When AlTiN (P3m1) is calculated with r2SCAN meta-GGA, the cell volume (Z = 8) is 292.1 Å³ and the volume per atom is 12.17 Å³.
When Os₄Ga (I4/m) is calculated with r2SCAN meta-GGA, the unit cell volume is 141.4 Å³ and the number of formula units Z is 2.
We ran MACE-MPA-0 (machine-learned potential) on tetragonal scheelite bismuth vanadate (I4₁/a) and found that its unit cell volume is 315.3 Å³ and its number of atoms in the cell is 24.
When Pd₂B (Pnnm) is calculated with PET-OMat-S (machine-learned potential), the conventional cell volume (Z = 2) is 77.68 Å³.